1. Sr2SbI (R-3m): r2SCAN+rVV10 distance between the nearest strontium and antimony atoms 3.24 Å, distance between the nearest strontium and iodine atoms 3.57 Å
2. Y2Ni3Al9 (C2/c): DFT-r2SCAN distance between the nearest nickel and aluminum atoms 2.47 Å, distance between the nearest yttrium and aluminum atoms 2.94 Å
3. C4H9Br2NO2Pb2 (P-1): r2SCAN+rVV10 distance between the nearest nitrogen and hydrogen atoms 1.02 Å, distance between the nearest hydrogen and carbon atoms 1.09 Å, distance between the nearest carbon and oxygen atoms 1.41 Å, distance between the nearest lead and oxygen atoms 2.27 Å, distance between the nearest hydrogen and bromine atoms 2.64 Å
4. Pr2CoPtO6 (P21/c): r2SCAN+U distance between the nearest platinum and oxygen atoms 2.03 Å, distance between the nearest cobalt and oxygen atoms 2.05 Å, distance between the nearest praseodymium and oxygen atoms 2.38 Å
5. C30H18N10PtS6 (P-1): r2SCAN+rVV10 distance between the nearest nitrogen and hydrogen atoms 1.03 Å, distance between the nearest carbon and hydrogen atoms 1.08 Å, distance between the nearest carbon and nitrogen atoms 1.17 Å, nearest-neighbour C–C distance 1.36 Å, distance between the nearest carbon and sulfur atoms 1.66 Å, distance between the nearest platinum and sulfur atoms 2.39 Å
6. BaMgCuGe2 (I-4m2): DFT-r2SCAN nearest-neighbour Ge–Ge distance 2.60 Å, distance between the nearest copper and germanium atoms 2.67 Å, distance between the nearest magnesium and germanium atoms 2.67 Å, distance between the nearest barium and germanium atoms 3.43 Å
7. Hf2Zr3Zn (P4/mmm): DFT-r2SCAN distance between the nearest zirconium and zinc atoms 2.92 Å, distance between the nearest hafnium and zirconium atoms 3.14 Å
8. ZrV2Al5 (I4/mmm): DFT-r2SCAN distance between the nearest vanadium and aluminum atoms 2.68 Å, distance between the nearest zirconium and aluminum atoms 2.78 Å
9. TiV2Ir5 (Pbam): DFT-r2SCAN distance between the nearest vanadium and iridium atoms 2.58 Å, distance between the nearest titanium and iridium atoms 2.67 Å
10. Li2AgMnCl6 (P1): r2SCAN+U distance between the nearest manganese and chlorine atoms 2.42 Å, distance between the nearest lithium and chlorine atoms 2.46 Å, distance between the nearest silver and chlorine atoms 2.52 Å
11. KPb2InCl6 (R3): r2SCAN+rVV10 distance between the nearest lead and chlorine atoms 2.79 Å, distance between the nearest indium and chlorine atoms 3.06 Å, distance between the nearest potassium and chlorine atoms 3.10 Å
12. BaCuThS4 (P21/m): DFT-r2SCAN distance between the nearest copper and sulfur atoms 2.25 Å, distance between the nearest thorium and sulfur atoms 2.76 Å, distance between the nearest barium and sulfur atoms 3.13 Å